Computed values

Calculations on Sr6YMn(BO3)6 (P-1) with r2SCAN+U yield an average manganese spin moment with its induced spin polarisation included of 4 μ_B.